Calculated properties

1. Cs<sub>3</sub>Sc<sub>3</sub>SnS<sub>8</sub> (R-3m): r2SCAN+rVV10 cell volume (hexagonal axes) 1212 Å³, number of formula units Z 3